Simulation summary

| compound | symmetry | method | result |
|---|---|---|---|
| lithium metahafnate | #15 | DFT-PBE | unit-cell volume 243.6 Å³; number of atoms in the cell 24 |
| K4ScCr2F12 | #43 | r²SCANh | unit cell volume (Z = 8) 2266 Å³ |